{"formula": "orthorhombic perovskite GaNdO₃", "xc": "r2SCAN meta-GGA", "volume of the unit cell (Z = 4) [Å³]": 231.4, "volume per atom [Å³]": 11.57}
{"formula": "orthorhombic MoTiNiO₆", "sg": "Pna2₁", "xc": "r²SCAN+U", "cell volume V (36 atoms) [Å³]": 385.6}